Within DFT-r2SCAN, YScGaAl (F-43m) is found to have a mean Bader charge on yttrium atoms of 1.35 e, a mean Bader charge on scandium atoms of 1.34 e, a mean Bader charge on gallium atoms of -1.39 e and a mean Bader charge on aluminum atoms of -1.30 e. hexagonal NiZn₃ (P6₃/mmc) was studied in DFT-r2SCAN, where its density equals 8.42 g/cm^3, its ΔE vs. competing phases equals 34 meV/atom, its cohesive energy E_c equals 2.44 eV/atom and its DOS(E_F) equals 0.37 per eV per atom. Within r²SCAN+U, tetragonal ZrVO₄ (I4₁md) is found to have a volume per atom of 11.3 Å³/atom. tetragonal Zn₆Mn₂As₂Te₅ (P4₂/nmc) was studied in r²SCAN+rVV10, where its volume per atom equals 25.3 Å³/atom. Within SevenNet-l3i5 (machine-learned potential), AgBSe2 (I-42d) is found to have a volume per atom of 19.5 Å³/atom. Within r²SCAN with HSE06 band edges, As at the Si position in monoclinic BaSi(PO₄)₂ (C2/m) (under the most favorable growth conditions for the defect) is found to have an E_form (E_F at midgap) of 1.27 eV. Within r²SCAN+rVV10, triclinic C₃₀H₂₄N₄ (P1̄) is found to have a DOS effective mass m_d* of the conduction band of 12 m_0, a N_C (300 K) of 1.1e+21 cm⁻³, an energy of the next conduction band above the lowest one of 0.30 eV, a m_h of 2.4 m_0, a valence-band density-of-states effective mass of 3.7 m_0 and a VB effective density of states at 300 K of 1.8e+20 cm⁻³. Within DFT-r2SCAN, monoclinic CmPN₂ (C2/c) is found to have an E above hull of 41 meV/atom, a cohesive energy E_c of 5.24 eV/atom, a density of 7.98 g/cm^3, a total moment μ_tot of 0.00 μB per formula unit and a DFT+SOC formation energy of -1.043 eV/atom. Within r²SCAN with HSE06 band edges, Ni on Y's site in LaY7O12 (C2/c) (site 8f at 0.22 0.25 0.72) (remark: further charges may be stable) is found to have a (2+/3+) level's depth below the conduction band minimum of 5.12 eV, a (+/2+) level relative to the valence band maximum of 0.97 eV, a (+/2+) level's depth below the conduction band minimum of 4.60 eV, a (0/+) level relative to the valence band maximum of 1.09 eV and a (0/+) level's depth below the conduction band minimum of 4.47 eV. Within r²SCAN+U, monoclinic Li₂MnAsO₆ (C2) is found to have a ΔE_f of -1.71 eV/atom. C6H6S6 (P21/c) was studied in r²SCAN+rVV10, where its VB1–VB2 splitting equals 0.00 eV. Within r²SCAN+rVV10, rhombohedral Rb₄Ce₃PuTe₈ (R3̄m) is found to have a μ_0M_s of 0.074 T. Within r²SCAN with HSE06 band edges, F at the S position in monoclinic Cu₂B₂SeS₃ (C2) (crystallographic site 4c, frac. coords. [0.25, 0.77, 0.31]) (remark: further charges may be stable) is found to have a zero-phonon transition energy for hole capture by the q = -1 defect of 1.75 eV, an E_rel (h⁺ capture at q = -1) of 0.37 eV, a peak photon energy emitted if hole capture by the -1 charge state is radiative of 1.37 eV and a full width at half maximum of the emission band at 300 K for hole capture at charge -1 of 0.36 eV. Within DFT-r2SCAN, orthorhombic LaAuGa (Imm2) is found to have a second-order elastic constant C11 of 162 GPa, a second-order elastic constant C12 of 44.5 GPa, a second-order elastic constant C13 of 63.8 GPa, a second-order elastic constant C22 of 108 GPa, a second-order elastic constant C23 of 50.7 GPa and a second-order elastic constant C33 of 131 GPa. Within DFT-r2SCAN, orthorhombic Mg₅Ag₂ (Ibam) is found to have a resistivity–mean free path product along the worst axis of 12.7 ×10⁻¹⁶ Ω m². Within DFT-PBEsol, orthorhombic Ti₂Ta₂CoAl₇ (Imm2) (biaxial ε_∥ = -1.5%, (001) plane) is found to have a volume per atom of 14.8 Å³/atom.